Formula  Space group  Case  Functional  Electronic heat capacity coefficient γ [mJ/(mol K²)]
PtNiAl2  P4/mmm  P4/mmm order with 33% unlike pairs  PBEsol+DMFT  3.676
Co<sub>3</sub>Ni<sub>5</sub>  #123  cell parameters taken from Co<sub>3</sub>Cu<sub>5</sub>  PBEsol+DMFT  226.56